Computed values

compound & space group & case & theory & remark & result & measured \\
\hline
AgIr$_{2}$Y$_{4}$ & R$\bar{3}$m & - & r2SCAN & - & electrons per atom (filled shells, Y 4d) 2.1; band centre from the Fermi level (filled shells, Y 4d) -2.26 eV; electrons per atom (filled shells, Ir 5d) 8.1; band centre from the Fermi level (filled shells, Ir 5d) -2.62 eV; electrons per atom (filled shells, Ag 4d) 9.7; band centre from the Fermi level (filled shells, Ag 4d) -5.63 eV & - \\
Nb$_{3}$Pt(111)/hexagonal ZnS(0001)A [4H polytype] interface & - & - & r2SCAN+rVV10 & this method failed a lab check: work of separation & work of separation 2.66 J/m² & - \\
PdCa$_{2}$N & Cmcm & - & r2SCAN & - & formation energy -0.75 eV per atom & - \\
Cu2InAlTe2Se2 & C2 & - & r2SCAN+rVV10 & - & density 5.55 g/cm³; energy above competing phases 59 meV/atom; cohesive energy 3.61 eV/atom & - \\
Ga$_{2}$In$_{3}$AsSb$_{4}$ & R3m & uniaxially strained by -2.25% along [0001] & PET-OMAD-S (machine-learned potential) & - & lowest optical phonon at the zone centre (negative if imaginary) 25.69 cm⁻¹ & - \\
BaInAmO4 & P21/c, no. 14 & - & r2SCAN & - & magnetisation 0.63 T & - \\
PdCs$_{2}$Sb$_{2}$ & Cmcm & - & PBEsol & - & formation energy -0.50 eV per atom & - \\
InGaAs2 & I-42d & - & r2SCAN and r2SCAN+rVV10 & - & highest polar longitudinal frequency 275 cm-1 & Ga0.5In0.5As (alloy, F-43m): zone-centre LO phonon 28.9 meV, or 233 cm⁻¹ (film, 300 K, InAs-like mode, infrared reflection) \\
high-temperature monoclinic BiPO$_{4}$ & - & - & r2SCAN & - & bulk over shear modulus 1.68; longitudinal sound speed 4.22 km/s; transverse sound speed 2.43 km/s; mean sound speed 2.70 km/s; Debye temperature 337 K; minimum lattice thermal conductivity 0.89 W/(m K) & - \\
C$_{5}$NCl$_{5}$ & Pc & - & r2SCAN with spin–orbit coupling & - & r2SCAN gap with the coupling 3.55 eV & - \\
W$_{2}$V$_{4}$C$_{3}$As$_{3}$ & C2/c & - & r2SCAN & - & plasma frequency 3.94 eV; rms Fermi velocity 3.68 ×10⁵ m/s; resistivity times mean free path 12.4 ×10⁻¹⁶ Ω m²; lowest plasma frequency 3.77 eV; highest plasma frequency 4.03 eV; resistivity times mean free path along best axis 11.3 ×10⁻¹⁶ Ω m² & - \\
orthorhombic perovskite ScLaO$_{3}$ & - & scandium-on-lanthanum antisite defect & DD-RSH-CAM & - & transition level above valence band (+2/+1) 1.33 eV; transition level below conduction band (+2/+1) 5.89 eV; transition level above valence band (+1/0) 1.45 eV; transition level below conduction band (+1/0) 5.77 eV; transition level above valence band (0/-1) 6.28 eV; transition level below conduction band (0/-1) 0.94 eV & - \\
Al in place of Ge at the interface of GeO2 on Ge(111) & - & 1.79×10¹⁴ per cm² & HSE06 & a nearly equal site gives another shift; includes band bending; an idealized interface; this method failed its lab check & potential step from the dopant (rise of GeO2's bands against Ge's) 1.53 eV & - \\
NbTa$_{2}$Zr & P4/mmm & - & r2SCAN & - & mean Bader basin volume (Zr) 16.7 Å³; mean Bader basin volume (Ta) 21.7 Å³; mean Bader basin volume (Nb) 17.2 Å³ & - \\
ZnPt$_{2}$Mo & P4/mmm & lattice parameters set to MoRh$_{2}$Zn values & PET-OMat-S (machine-learned potential) & - & lowest optical phonon at the zone centre (negative if imaginary) 104.2 cm⁻¹ & - \\
Nb3B4 & Immm & - & r2SCAN & - & highest phonon frequency 758 cm-1; mean phonon frequency 432 cm-1; Debye temperature of the mean phonon frequency 829 K; widest phonon gap 159 cm-1; zero point energy 80.4 meV/atom; isochoric specific heat at 298 K 0.376 J/(g K) & - \\